Simulation summary

| Compound | Symmetry | Case | Theory | Remark | Magnetic moment per atom [μB/atom] | lab value |
|---|---|---|---|---|---|---|
| rhombohedral Li4Sc3PuS8 | R-3m, No. 166 | - | r2SCAN | - | 0.31 | - |
| α-VO(SO4) | P4/n | - | r²SCAN+U | the magnetic order is undecided | 0.14 | - |
| monoclinic Na3Ag3CuCl8 | C2/m, No. 12 | - | r²SCAN+U | - | 0.00 | - |
| cubic perovskite BaNbO3 | Pm-3m, No. 221 | - | r2SCAN | - | 0.00 | - |
| hexagonal YFe6Sn6 | P6/mmm, No. 191 | - | r2SCAN | - | 0.00 | - |
| monoclinic MnCoPd2Ni2 | P2/m, No. 10 | uniaxially strained by -1.5% along [010] | PBEsol+SOC | - | 1.15 | - |
| Li15Nb16O48 | R3 | - | r2SCAN | - | 0.01 | - |
| CrGe2 | I4/mmm | - | PBEsol | - | 0.00 | - |
| L12 Mn3Ge | Pm-3m, No. 221 | - | r2SCAN | - | 0.00 | Mn3Ge (D0_22, I4/mmm): saturation moment per atom 0.23 μB (298 K, composition Mn3.4Ge) |
| cubic MnAl | Pm-3m, No. 221 | biaxial ε∥ = +0.8%, (001) plane | PBEsol+SOC | - | 0.93 | - |
| Na3CuTi3S8 | R-3m | - | r2SCAN | - | 0.00 | - |
| Fe7Ir | Im-3m | - | r2SCAN | - | 2.50 | - |
| Mn6CoRh | P4/mmm | - | r2SCAN | - | 1.00 | - |
| LaFeO3 perovskite | Pnma, No. 62 | - | vdW-DF3-opt2 | - | 0.58 | saturation moment per atom 0.0088 μB (orthorhombic perovskite, single crystal, in a saturating field, weak ferromagnetic moment of canted antiferromagnet) |
| SrIr3Ga2 | P6/mmm | - | r2SCAN | - | 0.00 | - |
| rhombohedral UOICl | R3m, No. 160 | - | r²SCAN+rVV10 | - | 0.50 | - |
| HgZn2Te3 | Imm2 | - | HSE06+D3 | - | 0.00 | - |
| tetragonal FeCo3Pt2Ni2 | P-4m2, No. 115 | P = 4 GPa | r2SCAN | - | 1.39 | - |
| tetragonal Y3In2 | P4/mbm, No. 127 | - | r2SCAN | - | 0.00 | - |
| monoclinic KRuO3 | P2_1/m, No. 11 | - | PBEsol | - | 0.12 | - |
| rhombohedral AlCrO3 | R-3, No. 148 | - | r2SCAN | - | 0.00 | - |
| CdGa2GeN4 | I-42m | - | r2SCAN | - | 0.00 | - |
| CaFeO4 | I41/a | - | r²SCAN+rVV10 | - | 0.00 | - |
| tetragonal MnAu4Sn | P4/mmm, No. 123 | - | r2SCAN | - | 0.00 | - |